Computed values

formula; space group; system; method; remark; result
monoclinic NdInSiO5; No. 15; NSP calculation; r2SCAN meta-GGA; -; volume 13.5 A^3/atom
trigonal LiTlRuCl6; No. 149; -; r2SCAN+rVV10; -; "EFG V_zz (Li) 0.017 ×10²¹ V/m²; asymmetry parameter of the electric field gradient at Li 0.00; absolute value of eQV_zz/h at the lithium nucleus 0.016 MHz; highest nuclear quadrupole resonance frequency of lithium 0.008 MHz; EFG V_zz (Tl) -5.59 ×10²¹ V/m²; asymmetry parameter of the electric field gradient at Tl 0.00"
ringwoodite (Mg2SiO4); -; (110) surface, top layer a half-occupied layer of MgO2, then MgSiO2, from the bulk band edges; HSE06 hybrid DFT; -; conduction band minimum below the vacuum level 0.13 eV
ZrSiS(001) [P4/nmm] covered by LaTe(100) [Fm-3m]; -; -; r2SCAN+rVV10; -; "work of interfacial separation 0.98 J/m^2; d_min (film–substrate) 2.80 Å; work function difference (LaTe minus ZrSiS) -1.89 eV"
triclinic C26H28CoN6O8; No. 2; -; r2SCAN+rVV10; -; "2p orbital population per C atom (occupied states) 2.6; centroid of the occupied C 2p PDOS (E_VBM = 0) -5.88 eV; 2p orbital population per O atom (occupied states) 4.9; centroid of the occupied O 2p PDOS (E_VBM = 0) -4.87 eV"
FeOTe; Cmmm; -; r2SCAN meta-GGA; -; "EFG V_zz (Te) -50.1 ×10²¹ V/m²; asymmetry parameter of the electric field gradient at Te 0.43"
tetragonal Cr4NiGaS8; No. 119; neutral sulfur vacancy (next to 3 Cr and 1 Ni), 28 atoms per supercell; DFT (PBEsol); -; "electronic DOS in a window of about ±0.4 eV centered on the Fermi energy 0.372 states/eV per atom; DOS spin polarization near E_F 38.32 %; net spin magnetic moment per cell 23.29 Bohr magnetons; largest atomic spin magnetic moment 2.852 Bohr magnetons"
rhombohedral Pd3B2; No. 167; -; r2SCAN+rVV10; -; electronic DOS in a window of about ±0.4 eV centered on the Fermi energy 0.178 states/eV per atom
tetragonal Sc2CoPt; No. 123; -; r2SCAN with spin–orbit coupling; -; "magnetocrystalline anisotropy energy per unit volume -6.70 MJ/m³; magnetic anisotropy energy (MAE) -2.8 meV per magnetic atom; spin part of the magnetisation 0.13 T"
Sc3PdAl2; P4/mmm; -; r2SCAN meta-GGA; -; "shear modulus of elasticity 44.8 GPa; modulus of elasticity 116 GPa; Poisson coefficient 0.29; density ρ 4.35 g/cm³; bulk modulus B 91.7 GPa; universal elastic anisotropy index 1.7"
orthorhombic AlNbRu2Co2; No. 44; -; r2SCAN meta-GGA; -; volume 13.5 A^3/atom
Cu6NbVTe8; P-42m; N on Te's site, site 4n at 0.25 0.25 0.37, in the growth that favours it most; r2SCAN+rVV10 with HSE06 band edges; -; E_form (E_F at midgap) 2.07 eV
monoclinic SrCa5Se6; No. 12; -; HSE06 hybrid DFT; -; calculated E_g (direct) 3.690 eV
tetragonal NiFeGaO4; No. 91; -; r2SCAN+U; -; average electron effective mass 7.40 mₑ
ScPt2Zn2Ga2; R-3m; -; r2SCAN meta-GGA; -; "volume-normalised absorption cross-section of a small spherical particle in water over 400–700 nm 18 μm²/μm³; volume-normalised absorption cross-section of a small spherical particle in water over 700–1350 nm 6.4 μm²/μm³"
SrMg2InSn2; P-3m1; -; r2SCAN meta-GGA; -; density of states at the Fermi energy 0.41 per eV per atom
MgZn2N2; P-3m1; Zn on N's site; DD-RSH-CAM; further charges may be stable; "(2+/3+) level relative to the valence band maximum 1.39 eV; (2+/3+) level's depth below the conduction band minimum 0.23 eV; (1+/2+) level relative to the valence band maximum 1.61 eV; (1+/2+) level's depth below the conduction band minimum 0.01 eV"
orthorhombic RbFeZrS3; No. 63; -; r2SCAN meta-GGA; -; S 3p-band center vs. E_F (occupied states) -4.09 eV
tetragonal Co3Al2; No. 123; -; PBEsol+DMFT; -; "long-time d-shell moment in the paramagnet (maximum over sites) 1.524 Bohr magnetons; maximum instantaneous local moment of a d shell 1.843 Bohr magnetons; m*/m_band 2.779"
orthorhombic MoCoIr2; No. 40; -; r2SCAN meta-GGA; -; magnetic moment per atom 0.00 μB/atom
antiperovskite Mn3ZnN; Pm-3m; (100) surface; r2SCAN meta-GGA; -; surface formation energy 1.34 J/m^2
triclinic Cu2InAlSe3S(01-1) surface; No. 1; top layer Cu, then S, from the bulk band edges; HSE06 hybrid DFT; -; surface IP 5.96 eV
tetragonal FeRuIr2; No. 123; -; r2SCAN meta-GGA; -; density of states at the Fermi energy 0.69 per eV per atom
In3GaN2Sb2; C2/m; -; HSE06 hybrid DFT; -; electronic DOS in a window of about ±0.2 eV centered on the Fermi energy 0.173 states/eV per atom